Calculated properties

[r²SCAN+rVV10 with HSE06 band edges] tetradymite-type Sb₂Te₂Se, missing Se atom: (2+/0) CTL above the VBM = 0.30 eV, (2+/0) CTL below the CBM = 0.04 eV
[r²SCAN+D3(BJ)] C₁₀H₁₀Cl₂CdN₆O₂ (space group P1̄, No. 2): cell length a = 3.701 angstrom, b = 6.450 angstrom, lattice parameter c = 14.16 angstrom, ρ = 2.169 g/cc, average distance from each atom to its closest neighbor = 1.277 angstrom, smallest first-neighbour distance of cadmium = 2.421 angstrom
[r²SCAN+rVV10] Bi₆SnIn₈ (space group R3̄, No. 148), 119Sn Mössbauer effect: Sn Mössbauer isomer shift with respect to CaSnO₃ or SnO₂ = 2.82 mm/s, Mössbauer quadrupole splitting of tin = -0.33 mm/s, Vzz(Sn) = 3.94 ×10²¹ V/m², EFG asymmetry (Sn) = 0.00
[DFT-r2SCAN] BiCm₃O₃ (space group C2/m, No. 12): Vzz(Bi) = -8.20 ×10²¹ V/m², EFG asymmetry (Bi) = 0.90, Bi NQCC (absolute value) = 83.7 MHz, Bi NQR frequency ν_NQR (highest line) = 13.0 MHz
[r²SCAN+U] VCa₂O₄ (space group Pbam, No. 55): saturation magnetic polarisation Js = 0.14 T
[DFT-r2SCAN] Au₈Ag₃Cu₂ (space group P2/m, No. 10): optical reflectivity R at 450 nm = 51 %, optical reflectivity R at 550 nm = 66 %, optical reflectivity R at 633 nm = 81 %, optical reflectivity R at 650 nm = 83 %
[r²SCAN+rVV10] In4(P2S6)3 (space group P21/c): E_exfol = 15.7 meV Å⁻², exfoliation energy = 54 meV/atom, monolayer ionization energy = 6.46 eV, electron affinity of an isolated layer = 4.32 eV, layer height h from lowest to highest nucleus = 3.40 angstrom
[r²SCAN+rVV10] Ir(110) (Fm3̄m)/WSi₂(101) (I4/mmm) interface, lattice match 3: work of separation per unit area = 4.90 J m⁻², shortest interatomic distance across the interface = 2.21 angstrom, CPD = -0.0350 eV
[r²SCAN+rVV10] SnPt₂S₆ (space group C2/m, No. 12): vibrational contribution to the free energy at 50 K = 44 meV/atom, vibrational contribution to the free energy at 100 K = 42 meV/atom, vibrational contribution to the free energy at 200 K = 29 meV/atom, vibrational contribution to the free energy at 298 K = 7 meV/atom, vibrational contribution to the free energy at 600 K = -102 meV/atom, vibrational contribution to the free energy at 1000 K = -305 meV/atom
[PET-MAD-S 1.6 (machine-learned potential)] MgSiPAs (space group I2₁2₁2₁, No. 24): bulk modulus K = 66 GPa
[DFT-r2SCAN] Sn₁₂Y₂₀C (space group P2/m, No. 10): DOS at the Fermi level = 0.51 per eV per atom
[DFT-r2SCAN] FeKP₂S₇ (space group C2, No. 5): electron effective mass along a direction 2° from [100] = 2.1 m_0, me*[010] = 16 m_0
[DFT-r2SCAN] La5Ni2Cu5 (space group C2/m): real part of the dielectric function at 633 nm = -5.7, Im(ε) at 633 nm = 15
[r²SCAN+rVV10] BaGe₂As₂ (space group P4₂mc, No. 105): mean Bader atomic volume of barium = 27.7 Å3, mean Bader atomic volume of germanium = 21.4 Å3, mean Bader atomic volume of arsenic = 30.9 Å3
[r²SCAN+rVV10] GaBa₂GeAs (space group Pmmn, No. 59): plasma frequency ωp = 0.73 eV, root-mean-square Fermi velocity = 3.06 ×10⁵ m/s, resistivity–mean free path product (ρλ) = 310 ×10⁻¹⁶ Ω m², minimum plasma energy ħω_p = 0.33 eV, plasma frequency along the direction where it is highest = 0.97 eV, best-axis ρλ = 183 ×10⁻¹⁶ Ω m²
[DFT-r2SCAN] PdBi (space group P63/mmc) (remark: metallic, and in good metals electrons carry most of the heat): electronic thermal conductivity κe at 300 K estimated using the Wiedemann-Franz law = 66 W/m-K, B/G ratio = 3.85, longitudinal wave velocity = 3.41 km/s, S-wave velocity VS = 1.50 km/s, mean acoustic wave velocity = 1.69 km/s, Debye temperature θD = 178 K, minimum lattice thermal conductivity = 0.45 W/m-K; vs experiment: PdBi (α, monoclinic P2_1, P21): Debye temperature = 162 K (single crystal, calorimetric)
[DFT-r2SCAN] Sn₃TiS₈ (space group P3m1, No. 156) (remark: doubtful: it includes the strain energy of another functional's geometry): formation energy from the elements = -0.8 eV atom⁻¹
[r²SCAN+U+rVV10] TlTi2Br6 (space group C2/m): mean energy of the filled bromine 4p states measured from the valence band edge = -3.52 eV
[r²SCAN + SOC] cubic PbCsF₃ (space group Pm3̄m, No. 221): r²SCAN bandgap including SOC = 2.07 eV
[DFT-r2SCAN] Sr3Ag4Au4 (space group Immm): ρλ figure of merit along the worst transport axis = 34.8 ×10⁻¹⁶ Ω m²
[r²SCAN shifted to the HSE06 gap] AgFrF₅ (space group Immm, No. 71): refractive index along the a axis at 589 nm = 0.18, refractive index nb at 589 nm = 1.94, RI at 589 nm (along c) = 1.93
[r²SCAN+rVV10] La₄GeBiN (space group Cmcm, No. 63) (remark: metallic, and in good metals electrons carry most of the heat): B/G ratio = 2.38, longitudinal wave velocity = 3.78 km/s, S-wave velocity VS = 1.96 km/s, mean acoustic wave velocity = 2.20 km/s, Debye temperature θD = 213 K, minimum lattice thermal conductivity = 0.45 W/m-K
[DFT-r2SCAN] Sc₁₅Ta₁₆O₆₄As (space group C2, No. 5): ρ = 6.92 g/cc, decomposition energy ΔEd (compound minus competing phases) = 12 meV/atom, E_coh per atom = 7.28 eV atom⁻¹
[r²SCAN+rVV10] Sc₇CBr₁₂ (space group R3, No. 146), neutral missing C atom, C-rich regime: formation energy of the unrelaxed defect = 3.32 eV, total magnetic moment change ΔM = 4 μ_B